When orthorhombic LuNi2SiH [Cmcm] is calculated with r2SCAN meta-GGA, the R(450 nm) is 41 %, the R(550 nm) is 44 %, the R(633 nm) is 46 % and the R(650 nm) is 47 %.
When URu2Si2 [I4/mmm] is calculated with r2SCAN meta-GGA, the R(450 nm) is 48 %, the R(550 nm) is 53 %, the R(633 nm) is 49 % and the R(650 nm) is 49 %.
We ran r2SCAN meta-GGA on tetragonal Mg5Zn2In [I4/mcm] and found that its R(450 nm) is 84 %, its R(550 nm) is 83 %, its R(633 nm) is 83 % and its R(650 nm) is 84 %.
When monoclinic Sr3Au2Al4 [C2/m] is calculated with r2SCAN meta-GGA, the R(450 nm) is 49 %, the R(550 nm) is 56 %, the R(633 nm) is 59 % and the R(650 nm) is 59 %.